Ta2PAsS6 (Cm)
functional: PBE+D3(BJ)
unit cell volume: 395.8 Å³
number of atoms in the cell: 20

tetragonal TaNbNi8Al2 intermetallic (P-4m2)
functional: PET-OMat-S (machine-learned potential)
unit cell volume: 149.1 Å³
number of atoms in the cell: 12

tetragonal LiMg3W2Pd18 intermetallic (I4mm)
functional: MACE-MPA-0 (machine-learned potential)
unit cell volume: 743.8 Å³
number of formula units Z: 2

orthorhombic TiMoAs2 (titanium molybdenum arsenide) (Pmc21)
functional: PBEsol
unit cell volume (Z = 2): 129.7 Å³